First-principles data

At the r2SCAN+rVV10 level, Ag3SnTe4 [I-42m, #121] shows an energy above hull of 45 meV/atom, a cohesive energy of 2.96 eV/atom, a states at Fermi level of 0.52 per eV per atom, an unenhanced Sommerfeld coefficient of 9.84 mJ/(mol K²), a density of 6.16 g/cm³ and a formation energy with spin-orbit coupling of -0.090 eV/atom. At the r2SCAN level, Ca2Pd2Hg [Immm, #71] shows an energy above hull of 0.0 meV/atom, a cohesive energy of 3.27 eV/atom, a states at Fermi level of 0.41 per eV per atom, an unenhanced Sommerfeld coefficient of 4.80 mJ/(mol K²), a density of 7.28 g/cm³ and a formation energy with spin-orbit coupling of -0.720 eV/atom. According to r2SCAN, YIrSi [Pnma] has an energy above hull of 0.0 meV/atom, a cohesive energy of 6.45 eV/atom, a states at Fermi level of 0.33 per eV per atom, an unenhanced Sommerfeld coefficient of 2.34 mJ/(mol K²), a density of 9.56 g/cm³ and a formation energy with spin-orbit coupling of -1.136 eV/atom. At the r2SCAN level, BaCaAu3 [Cmcm, #63] shows an energy above hull of 11 meV/atom, a cohesive energy of 3.70 eV/atom, a states at Fermi level of 0.41 per eV per atom, an unenhanced Sommerfeld coefficient of 4.90 mJ/(mol K²), a density of 9.40 g/cm³ and a formation energy with spin-orbit coupling of -0.809 eV/atom. According to r2SCAN, Nb4C2SbAs [P-6m2, #187] has an energy above hull of 35 meV/atom, a cohesive energy of 6.42 eV/atom, a states at Fermi level of 0.46 per eV per atom, an unenhanced Sommerfeld coefficient of 8.80 mJ/(mol K²), a density of 8.12 g/cm³ and a formation energy with spin-orbit coupling of -0.619 eV/atom. According to r2SCAN, Zr3CNS [P-3m1, #164] has an energy above hull of 89 meV/atom, a cohesive energy of 7.00 eV/atom, a states at Fermi level of 0.30 per eV per atom, an unenhanced Sommerfeld coefficient of 4.26 mJ/(mol K²) and a density of 6.42 g/cm³. At the r2SCAN level, Zr5Ga [P-62m, #189] shows an energy above hull of 117 meV/atom, a cohesive energy of 5.36 eV/atom, a states at Fermi level of 0.76 per eV per atom, an unenhanced Sommerfeld coefficient of 10.74 mJ/(mol K²) and a density of 6.65 g/cm³. At the r2SCAN level, Hf6MnTe2 [P-62m, #189] shows an energy above hull of 35 meV/atom, a cohesive energy of 5.49 eV/atom, a states at Fermi level of 0.49 per eV per atom, an unenhanced Sommerfeld coefficient of 10.44 mJ/(mol K²), a density of 12.34 g/cm³ and a formation energy with spin-orbit coupling of -0.383 eV/atom.